DFT results

C17H16N4 (Pc)
functional: r²SCAN+rVV10
elastic constant C44: 9.4 GPa
elastic constant C55: 5.5 GPa
elastic constant C66: 3.4 GPa
elastic constant C15: -1.0 GPa
elastic constant C25: 0.9 GPa
elastic constant C35: 1.8 GPa

RhTi2S4 (C2/m)
functional: r²SCAN
elastic constant C44: 69.3 GPa
elastic constant C55: 70.2 GPa
elastic constant C66: 50.9 GPa
elastic constant C15: -1.3 GPa
elastic constant C25: 11.2 GPa
elastic constant C35: 18.4 GPa

Na2PdF4 (P21/c)
functional: r²SCAN
elastic constant C46: 1.7 GPa

C6H4CuN4O2 (P2_1/c)
functional: r²SCAN+rVV10
elastic constant C46: 5.0 GPa

Ca3CoRhO6 (P-1)
functional: r²SCAN+U
elastic constant C24: -3.2 GPa
elastic constant C25: -2.6 GPa
elastic constant C26: 1.1 GPa
elastic constant C34: -2.0 GPa
elastic constant C35: 3.8 GPa
elastic constant C36: -2.5 GPa

Er3Si3O10F (P2_1/c)
functional: r²SCAN
elastic constant C11: 225 GPa
elastic constant C12: 89.4 GPa
elastic constant C13: 124 GPa
elastic constant C22: 221 GPa
elastic constant C23: 80.8 GPa
elastic constant C33: 224 GPa

Ba4Ni3C5 (C2/m)
functional: r²SCAN
elastic constant C44: 20.1 GPa
elastic constant C55: 44.7 GPa
elastic constant C66: 5.5 GPa
elastic constant C15: 3.6 GPa
elastic constant C25: 2.5 GPa
elastic constant C35: -9.3 GPa

MnPd8Al2 (C2/m)
functional: r²SCAN
elastic constant C46: 15.6 GPa

LaRuPd2Ga4 (R-3m)
functional: r²SCAN
elastic constant C11: 213 GPa
elastic constant C12: 94.7 GPa
elastic constant C13: 69.9 GPa
elastic constant C33: 142 GPa
elastic constant C44: 58.4 GPa
elastic constant C14: -26.3 GPa

TiTa2Nb6 (C2/m)
functional: r²SCAN
elastic constant C44: 44.9 GPa
elastic constant C55: 49.9 GPa
elastic constant C66: 39.9 GPa
elastic constant C15: -6.6 GPa
elastic constant C25: 12.9 GPa
elastic constant C35: -3.6 GPa

Sc3NiC4 (Immm)
functional: r²SCAN
elastic constant C11: 327 GPa
elastic constant C12: 99.5 GPa
elastic constant C13: 100 GPa
elastic constant C22: 409 GPa
elastic constant C23: 86.9 GPa
elastic constant C33: 364 GPa

La3Mg2Zn9 (Immm)
functional: r²SCAN
elastic constant C11: 131 GPa
elastic constant C12: 51.6 GPa
elastic constant C13: 27.0 GPa
elastic constant C22: 97.2 GPa
elastic constant C23: 43.1 GPa
elastic constant C33: 103 GPa

Sm2Ta2O7Cl2 (C2/m)
functional: r²SCAN
elastic constant C44: 59.4 GPa
elastic constant C55: 44.4 GPa
elastic constant C66: 68.6 GPa
elastic constant C15: -23.9 GPa
elastic constant C25: -1.3 GPa
elastic constant C35: -21.0 GPa

Y6GeAs2S3 (C2/m)
functional: r²SCAN
elastic constant C44: 81.9 GPa
elastic constant C55: 48.7 GPa
elastic constant C66: 47.5 GPa
elastic constant C15: 17.0 GPa
elastic constant C25: -8.1 GPa
elastic constant C35: -5.5 GPa

RhGa4Al (I4/mcm)
functional: r²SCAN
elastic constant C11: 155 GPa
elastic constant C12: 48.6 GPa
elastic constant C13: 81.0 GPa
elastic constant C33: 219 GPa
elastic constant C44: 15.1 GPa
elastic constant C66: 51.5 GPa

ScPt2Cu (P4/mmm)
functional: r²SCAN
elastic constant C11: 265 GPa
elastic constant C12: 153 GPa
elastic constant C13: 142 GPa
elastic constant C33: 270 GPa
elastic constant C44: 83.1 GPa
elastic constant C66: 113 GPa

Cu3Ag (P-1)
functional: r²SCAN
elastic constant C11: 213 GPa
elastic constant C12: 96.1 GPa
elastic constant C13: 119 GPa
elastic constant C22: 218 GPa
elastic constant C23: 114 GPa
elastic constant C33: 181 GPa

SrFeIrO6 (P312)
functional: r²SCAN+U and PBEsol+U
elastic constant C11: 191 GPa
elastic constant C12: 92.4 GPa
elastic constant C13: 62.3 GPa
elastic constant C33: 111 GPa
elastic constant C44: 35.2 GPa
elastic constant C15: -21.3 GPa

Ru2MnGe (Fm-3m)
functional: r²SCAN
elastic constant C11: 379 GPa
elastic constant C12: 166 GPa
elastic constant C44: 143 GPa

MgSeO3·6H2O (R3)
functional: r²SCAN+rVV10
elastic constant C11: 77.2 GPa
elastic constant C12: 43.3 GPa
elastic constant C13: 21.5 GPa
elastic constant C33: 31.7 GPa
elastic constant C44: 9.2 GPa
elastic constant C14: -1.0 GPa

La2Ni2Al (Immm)
functional: r²SCAN
elastic constant C44: 18.0 GPa
elastic constant C55: 22.2 GPa
elastic constant C66: 27.9 GPa

Cu6TaVS8 (P-4m2)
functional: r²SCAN
elastic constant C11: 78.9 GPa
elastic constant C12: 37.3 GPa
elastic constant C13: 17.2 GPa
elastic constant C33: 99.2 GPa
elastic constant C44: 20.7 GPa
elastic constant C66: 40.9 GPa

Rh2ZrAl (Fm-3m)
functional: r²SCAN
remark: elastically unstable
elastic constant C11: 120 GPa
elastic constant C12: 234 GPa
elastic constant C44: 76.4 GPa

C20H22Br2N2O2 (P-1)
functional: r²SCAN+rVV10
elastic constant C11: 16.0 GPa
elastic constant C12: 10.4 GPa
elastic constant C13: 10.0 GPa
elastic constant C22: 21.2 GPa
elastic constant C23: 17.6 GPa
elastic constant C33: 32.2 GPa